When orthorhombic GaAgBa4O6 [Cmcm] (at p = 20 GPa) is calculated with DFT (r2SCAN), the computed lowest direct band-gap energy E_dir is 2.499 eV.

We ran DD-r2SCANH on cubic Rb3PSe4 [I-43m] (lattice parameters set to Rb3SbSe4 values) and found that its computed lowest direct band-gap energy E_dir is 4.040 eV.